r2SCAN meta-GGA gives Fe2UO6 (P42/mnm) a total magnetic moment of 0.00 μB per formula unit.
r2SCAN meta-GGA predicts that CsH (cesium hydride) (I4/mcm, No. 140) has a magnetic moment of 0.00 μB/formula unit.